Computed values

DFT-r2SCAN gives zinc(II) oxide (ZnO) in F-43m a cell volume (8 atoms) of 95.06 Å³.
DFT-r2SCAN predicts that B27 titanium monosilicide has a cell volume (8 atoms) of 117.9 Å³ and a volume per atom of 14.74 Å³.
DFT-r2SCAN predicts that Ba3Pd2PaO9 in P-3m1 has a cell volume (15 atoms) of 217.9 Å³.
rVV10 gives 1T-TiTe2 in P-3m1 a cell volume of 83.90 Å³ and a number of formula units Z of 1.
rev-vdW-DF2 predicts that SnGeS2SeTe in P1 has a cell volume of 299.4 Å³ and a number of atoms in the cell of 12.
DFT-r2SCAN predicts that ScAlPAs in I41md has a cell volume (16 atoms) of 298.6 Å³.
DFT-HSE06 gives zinc orthogermanate (Zn2GeO4) in I-42m a cell volume (14 atoms) of 186.0 Å³ and a volume per atom of 13.29 Å³.
r2SCAN+rVV10 predicts that Lu2CrAlO6 in P4/mmm (remark: not the ground state) has a cell volume (Z = 1) of 101.7 Å³.
r2SCAN+rVV10 predicts that Na2LaGdTe4 in R-3m has a cell volume (hexagonal axes, 24 atoms) of 788.6 Å³.
DFT-r2SCAN predicts that CuAl2S4 in I-42m has a cell volume (Z = 2) of 283.8 Å³.
DFT-PBE gives gallia (Ga2O3) in Ia-3 a cell volume (Z = 16) of 834.6 Å³.
DFT-r2SCAN gives In2SnO5 in Cmcm a cell volume (32 atoms) of 452.5 Å³.
r2SCAN+D4 gives Fe2VSn in Fm-3m a cell volume of 218.1 Å³ and a number of atoms in the cell of 16.
WC gives Na2CuCl3 in P-3m1 a cell volume of 118.6 Å³ and a number of formula units Z of 1.
DFT-HSE06 gives CaSc2FeO6 in R-3 a cell volume (hexagonal axes, Z = 3) of 352.1 Å³.
WC predicts that Hf2CN in P4/mmm has a cell volume (4 atoms) of 47.52 Å³.